NdB6(111) [Pm-3m]/Cu2ZnGeSe4(103) [I-42m] junction by r2SCAN+rVV10 (remark: this method failed a lab check: work of separation) => interfacial work of separation 0.90 J/m^2
P42/mnm IrO2(100) on Pm-3m FeCo(110) by r2SCAN+rVV10 => interfacial work of separation 3.65 J/m^2, shortest distance across the interface 1.87 Å, interfacial contact potential 1.29 eV
AlGa3N4(010) [Cm] [wurtzite (11-20)]/Sr3BiN(100) [Pm-3m] junction by r2SCAN+rVV10 => interfacial work of separation 1.46 J/m^2, shortest distance across the interface 1.86 Å, interfacial dipole shift 1.84 eV
Au(110) [Fm-3m]/LaNbO4(010) [C2/c] junction by r2SCAN+rVV10 (remark: this method failed a lab check: work of separation) => interfacial work of separation 0.684 J/m^2
Hf3Te2(001) [I4/mmm]/NbAu2(11-20) [P6/mmm] junction by r2SCAN+rVV10 => interfacial work of separation 1.01 J/m^2, shortest distance across the interface 2.78 Å, interfacial contact potential -1.05 eV
ScAlO3(001) [Pnma]/BaF2(110) [Fm-3m] junction by r2SCAN+rVV10 => interfacial work of separation 1.04 J/m^2, shortest distance across the interface 2.02 Å, interfacial dipole shift 1.95 eV
BaPd(010) [Cmcm]/BaSiF6(10-10) [R-3m] junction by r2SCAN+rVV10 (remark: this method failed a lab check: work of separation) => interfacial work of separation 0.30 J/m^2
Co2MnSi(211) [Fm-3m]/TiSi2(010) [Cmcm] junction by r2SCAN+rVV10 => interfacial work of separation 3.50 J/m^2, shortest distance across the interface 2.18 Å, interfacial contact potential 0.02 eV
P63/mmc Hf2S(0001) on Pnma GeSe(100) by r2SCAN+rVV10 (remark: this method failed a lab check: work of separation) => interfacial work of separation 2.95 J/m^2
Immm CsO(011) on P-3m1 CaMg2Sb2(0001) by r2SCAN+rVV10 => interfacial work of separation 0.44 J/m^2, shortest distance across the interface 2.01 Å, interfacial dipole shift -2.12 eV
LiO(10-10) [P6_3/mmc]/MgO(100) [Fm-3m] junction by r2SCAN+rVV10 => interfacial work of separation 0.834 J/m^2, shortest distance across the interface 1.81 Å, interfacial dipole shift -1.36 eV
MgTiO3(01-12) [R-3]/ZnO(11-20) [P6_3mc] junction by r2SCAN+rVV10 => interfacial work of separation 2.21 J/m^2, shortest distance across the interface 1.96 Å, interfacial dipole shift -0.362 eV
Fm-3m PbS(110) on Fddd RuAl2(001) by r2SCAN+rVV10 => interfacial work of separation 1.27 J/m^2, shortest distance across the interface 2.39 Å, interfacial dipole shift -0.673 eV
Al(111) [Fm-3m]/BiNbO4(100) [Pnna] junction, coincidence cell 2 by r2SCAN+rVV10 (remark: this method failed a lab check: work of separation) => interfacial work of separation 1.71 J/m^2
BaTiO3(11-20) [R3m]/ThS2(011) [Pnma] junction by r2SCAN+rVV10 => interfacial work of separation 1.45 J/m^2, shortest distance across the interface 2.14 Å, interfacial dipole shift -1.32 eV
CaF2(110) [Fm-3m]/Sr2TiO4(001) [I4/mmm] junction, coincidence cell 2 by r2SCAN+rVV10 => interfacial work of separation 0.624 J/m^2, shortest distance across the interface 2.37 Å, interfacial dipole shift 0.771 eV